Computed values

We ran r²SCAN+SOC on HgAlTeI (space group P3m1) and found that its valence-band spin splitting is 0.00 meV, its conduction-band spin splitting Δc is 48 meV and its spin-splitting coefficient α for conduction electrons is 0.48 eV Å.